DFT results

Au1 C1 Sc3 (space group Imma) by r2SCAN meta-GGA => unit-cell volume 357.6 Å³, number of atoms in the cell 20